{"compound": "Cd₃In₂S₃Se₃", "space_group": "R3, rhombohedral", "method": "r²SCAN+rVV10", "hole mass (in the ab plane) [m_e]": 1.0, "hole mass (along c) [m_e]": 3.1}
{"compound": "Ac₂CsF₇", "space_group": "Cmmm, orthorhombic", "method": "DFT-r2SCAN", "hole mass (along a) [m_e]": 1.2, "hole mass (along b) [m_e]": 24}
{"compound": "CH4AgClN2S", "space_group": "Pbca", "method": "r²SCAN+rVV10", "hole mass (along c) [m_e]": 1.4, "hole mass (along a) [m_e]": 2.2, "hole mass (along b) [m_e]": 30}
{"compound": "H₅OsSc", "space_group": "Cmcm, orthorhombic", "method": "DFT-r2SCAN", "hole mass (along c) [m_e]": 0.43, "hole mass (along a) [m_e]": 9.8, "hole mass (along b) [m_e]": 38}